Computed values

With r²SCAN, we obtain for LiBa4AuO6 (Cmcm) a formation enthalpy of -2.29 eV atom⁻¹.
Calculations on O8 Si1 Sn6 (F-43m) with LDA (remark: doubtful: it includes the strain energy of another functional's geometry) yield a formation enthalpy of -1.88 eV atom⁻¹.
Calculations on CaWO4 (I41/a) with WC yield a formation enthalpy of -2.67 eV atom⁻¹. In the lab, it shows a formation enthalpy of -1645.2 kJ/mol (single crystal, 298 K).
Calculations on Ca8 In1 Pd2 (C2/m) with r²SCAN yield a formation enthalpy of -0.38 eV atom⁻¹.